Computed values

Zn4Cu3 [I4/mmm] / HSE06 (remark: doubtful: it relaxed to a cell whose proportions differ from the given one's by over 8%) / unit-cell volume 187.0 Å³ / number of formula units Z 2 / volume per atom 13.36 Å³
Rb4GeO4 [P21/c] / r2SCAN / unit-cell volume 749.5 Å³ / number of formula units Z 4
MgBeSi2C3 [P63/mmc] / r2SCAN / unit-cell volume (14 atoms) 135.0 Å³
Cs5CuSbAs [R3m] / HSE06 / unit-cell volume (hexagonal axes, Z = 3) 1023 Å³
Xe [Fm-3m] / vdW-DF3-opt2 / unit-cell volume 227.6 Å³ / number of atoms in the cell 4
A15 V3Pd [Pm-3n] / HSE06 / unit-cell volume (8 atoms) 107.7 Å³
TlInSe2O6F2 [Pm] / SevenNet-l3i5 (machine-learned potential) / unit-cell volume 197.7 Å³ / number of formula units Z 1
CsCl-type RhIn [Pm-3m] / LDA / unit-cell volume (2 atoms) 31.73 Å³ / volume per atom 15.86 Å³
SnSb3 [R-3m] / revTPSS / unit-cell volume (hexagonal axes, Z = 6) 696.4 Å³
InGa4P4Sb [R3m] / r2SCAN / unit-cell volume (hexagonal axes) 685.4 Å³ / number of formula units Z 3
Ti2CSi [Pmmn] / PBE / unit-cell volume 106.5 Å³ / number of atoms in the cell 8
Tl2ZnTiS4 [C2/m] / MACE-MPA-0 (machine-learned potential) / unit-cell volume (16 atoms) 363.7 Å³
cubic WO3 / rVV10 / unit-cell volume (4 atoms) 57.02 Å³
MoSeS [P-6m2] / HSE06+D3 / unit-cell volume (Z = 2) 106.1 Å³
beta-AgI [P63mc] / r2SCAN / unit-cell volume 143.8 Å³ / number of formula units Z 2 / volume per atom 35.95 Å³
Ta2Au [Fmmm] / PBEsol / unit-cell volume (12 atoms) 206.8 Å³
FeCdIn5 [Ama2] / r2SCAN / unit-cell volume 643.0 Å³ / number of atoms in the cell 28 / volume per atom 22.96 Å³
CdMg4SSe4 [I-4m2] / r2SCAN / unit-cell volume 520.2 Å³ / number of formula units Z 2 / volume per atom 26.01 Å³
Fe3Pt2Co5 [P4/mmm] / PBEsol / unit-cell volume (10 atoms) 117.3 Å³
Hf2GeSiTe2 [P-4m2] / PBEsol / unit-cell volume (6 atoms) 125.9 Å³ / volume per atom 20.98 Å³
TiMn4Al [F-43m] / r2SCAN / unit-cell volume (24 atoms) 319.7 Å³
Sb2S3 [R-3m] / rVV10 / unit-cell volume (hexagonal axes, 15 atoms) 377.1 Å³
MoAu3 [I4/mmm] / PBEsol / unit-cell volume (Z = 2) 132.2 Å³ / volume per atom 16.52 Å³
InGaN2 [P3m1] / MACE-MPA-0 (machine-learned potential) / unit-cell volume 166.5 Å³ / number of atoms in the cell 12
K4CdP2 [R-3m] / SCAN / unit-cell volume (hexagonal axes, Z = 3) 749.3 Å³
La2Ag2O5 [C2/m] / AM05 / unit-cell volume (18 atoms) 272.4 Å³
AlB2N3 [C2/m] / rVV10 / unit-cell volume 258.1 Å³ / number of formula units Z 4 / volume per atom 10.76 Å³
Cd7Cu [Fmmm] / r2SCAN (remark: doubtful: it relaxed to a cell whose proportions differ from the given one's by over 8%) / unit-cell volume 651.6 Å³ / number of formula units Z 4
Pt3NiSi4 [Pmc2_1] / SevenNet-l3i5 (machine-learned potential) / unit-cell volume (Z = 2) 233.5 Å³
Sc2SeS [R-3m] / r2SCAN / unit-cell volume (hexagonal axes) 228.5 Å³ / number of formula units Z 3 / volume per atom 19.04 Å³
V6AuAl [Pm-3] / r2SCAN / unit-cell volume 114.1 Å³ / number of formula units Z 1 / volume per atom 14.26 Å³
ScAlO3 [Cm] / PBE / unit-cell volume (20 atoms) 228.7 Å³ / volume per atom 11.43 Å³